Simulation summary

Calculations on the Va_S defect in tetragonal SrLi₂GeS₄ [I4̄2m, #121] (in the growth that favours it most) with r²SCAN with HSE06 band edges (remark: further charges may be stable) yield a formation energy (EF = Eg/2) of 1.40 eV.

Calculations on the Ce_Ga defect in monoclinic TiGa₄O₈ [C2/m, #12] (site 4i at 0.24 0 0.64, in the growth that favours it most) with r²SCAN with HSE06 band edges (remark: further charges may be stable) yield a formation energy (EF = Eg/2) of 1.07 eV.

Calculations on Bi on Zn's site in Bi6ZnO7(PO4)2 [C2] (in the growth that favours it most) with r²SCAN with HSE06 band edges (remark: further charges may be stable) yield a formation energy (EF = Eg/2) of 0.08 eV.

With r²SCAN with HSE06 band edges, we obtain for Si on Ga's site in FeGa3 [P42/mnm] (site 8j at 0.34 0.34 0.26, in the growth that favours it most) a formation energy (EF = Eg/2) of 0.16 eV.

Calculations on the Mgᵢ defect in trigonal Mg₂SrAs₂ [P3̄m1, #164] (in the growth that favours it most) with r²SCAN+rVV10 with HSE06 band edges (remark: further charges may be stable) yield a formation energy (EF = Eg/2) of 0.95 eV.

With r²SCAN with HSE06 band edges, we obtain for the La_Hg defect in monoclinic Hg₂SrO₂Cl₂ [P2₁/c, #14] (site 4e at 0.4 0.67 0.37, in equilibrium with the phases into which the crystal would decompose) (remark: further charges may be stable) a formation energy (EF = Eg/2) of 0.13 eV.

With r²SCAN with HSE06 band edges, we obtain for interstitial Sn in Ga4SnO7 [Pmn21] (in the growth that favours it most) (remark: further charges may be stable) a formation energy (EF = Eg/2) of 1.45 eV.

Calculations on the Va_O defect in triclinic V₄Bi₆CaO₂₀ [P1̄, #2] (site 2i at 0.06 0.81 0.42, in the growth that favours it most) with r²SCAN with HSE06 band edges (remark: further charges may be stable) yield a formation energy (EF = Eg/2) of -0.14 eV.

Calculations on the Ge_Sn defect in orthorhombic ordered Sn₀.₈₇₅Ge₀.₁₂₅O₂ [Immm, #71] (site 2a at 0 0 0, in the growth that favours it most) with r²SCAN with HSE06 band edges yield a formation energy (EF = Eg/2) of 0.18 eV.

Calculations on the F_Te defect in monoclinic InAgTeSe [Cc, #9] (in the growth that favours it most) with r²SCAN+rVV10 with HSE06 band edges yield a formation energy (EF = Eg/2) of 1.33 eV.

Calculations on the Va_Te defect in rhombohedral ordered Bi₂Te₁.₅S₁.₅ [R3m, #160] (site 3a at 0 0 0.19, in the growth that favours it most) with r²SCAN+rVV10 with HSE06 band edges (remark: further charges may be stable) yield a formation energy (EF = Eg/2) of 0.47 eV.

Calculations on the Va_Te defect in bodieite (Bi₂SO₁₀Te₂) (in the growth that favours it most) with r²SCAN with HSE06 band edges (remark: further charges may be stable) yield a formation energy (EF = Eg/2) of 3.15 eV.

With r²SCAN+rVV10 with HSE06 band edges, we obtain for Cu vacancy in stannite Cu2CdSiTe4 [I-42m] (in the growth that favours it most) a formation energy (EF = Eg/2) of -0.13 eV.

With r²SCAN+rVV10 with HSE06 band edges, we obtain for the Va_Se defect in rhombohedral ordered ZnTe₀.₅Se₀.₅ [R3m, #160] (in the growth that favours it most) a formation energy (EF = Eg/2) of 2.09 eV.

Calculations on the Pᵢ defect in trigonal ZnMg₂P₂ [P3m1, #156] (in the growth that favours it most) with r²SCAN with HSE06 band edges yield a formation energy (EF = Eg/2) of 1.80 eV.

With r²SCAN with HSE06 band edges, we obtain for the Va_In defect in shandite-type SnInCo₃S₂ (in the growth that favours it most) a formation energy (EF = Eg/2) of 2.59 eV.

With r²SCAN with HSE06 band edges, we obtain for interstitial O in δ′-SrSiO3 [P21/c] (in the growth that favours it most) (remark: further charges may be stable) a formation energy (EF = Eg/2) of 1.94 eV.

With r²SCAN with HSE06 band edges, we obtain for the O_N defect in monoclinic SrSi₇N₁₀ [Pc, #7] (site 2a at 0.2 0.16 0.33, in the growth that favours it most) a formation energy (EF = Eg/2) of 0.40 eV.